Crystal, Space group, Method, Result
Cr2Li5Mn3O10, P-1, r2SCAN+U, volume of the unit cell (Z = 1) 178.6 Å³; volume per atom 8.930 Å³
Ag3Pb, I4/mmm, DFT-r2SCAN, volume of the unit cell (Z = 2) 160.3 Å³; volume per atom 20.04 Å³
B2 IrTm, -, DFT-r2SCAN, volume of the unit cell 37.68 Å³; number of formula units Z 1; volume per atom 18.84 Å³
Hf3N6Ta2W, P-6, MACE-MPA-0 (machine-learned potential), volume of the unit cell (12 atoms) 140.0 Å³
Nb4S5Se3, Cm, rVV10, volume of the unit cell 503.7 Å³; number of formula units Z 2; volume per atom 20.99 Å³
Al2As3In4P3, Cm, TPSS, volume of the unit cell (24 atoms) 615.2 Å³
Ge11O16, P1, DFT-r2SCAN, volume of the unit cell (Z = 1) 317.5 Å³
tetragonal yttrium niobate, -, DFT-HSE06, volume of the unit cell 295.5 Å³; number of formula units Z 4
ordered In0.5Ga1.5O3, Cm, MACE-MPA-0+D3(BJ) (machine-learned potential), volume of the unit cell (20 atoms) 232.8 Å³; volume per atom 11.64 Å³
Al2SrZn2, I4/mmm, DFT-r2SCAN, volume of the unit cell (10 atoms) 203.4 Å³
Ba7Pb(O2)8, I4mm, PBE0, volume of the unit cell 792.0 Å³; number of formula units Z 2
Al8Ge, I4/mmm, DFT-r2SCAN, volume of the unit cell 290.2 Å³; number of formula units Z 2
Ag2AlAu, P4/mmm, DFT-PBEsol, volume of the unit cell 65.28 Å³; number of formula units Z 1
Eu2Mo3Re, P6_3/mmc, PBE+U, volume of the unit cell (12 atoms) 243.2 Å³
CuGe2La, Cmcm, DFT-r2SCAN, volume of the unit cell (16 atoms) 322.2 Å³
CaMg2Sb2, P-3m1, PET-OMAD-S (machine-learned potential), volume of the unit cell 138.4 Å³; number of atoms in the cell 5; volume per atom 27.69 Å³
Al3C3Sc, P-6m2, PET-OMat-S (machine-learned potential), volume of the unit cell (7 atoms) 95.42 Å³
BeCl4Eu, I4_1/amd, DFT-r2SCAN, volume of the unit cell 609.1 Å³; number of atoms in the cell 24
GeMoW, P3m1, DFT-r2SCAN, volume of the unit cell (Z = 1) 46.88 Å³
SrTiPd2Al, I-4m2, MACE-MPA-0 (machine-learned potential), volume of the unit cell (Z = 2) 207.0 Å³; volume per atom 20.70 Å³
Cd2SnGeAs4, C2, PET-OMat-S (machine-learned potential), volume of the unit cell 447.7 Å³; number of formula units Z 2; volume per atom 27.98 Å³
C5Sn, P3m1, PET-MAD-S 1.6 (machine-learned potential), volume of the unit cell 54.01 Å³; number of formula units Z 1; volume per atom 9.002 Å³
Bi3BrSe4, P2_1/m, r2SCAN+rVV10, volume of the unit cell 472.3 Å³; number of atoms in the cell 16
Sr2CrRuO6, R-3, r2SCAN+U, "volume of the unit cell (hexagonal axes, Z = 3) 353.1 Å³; volume per atom 11.77 Å³"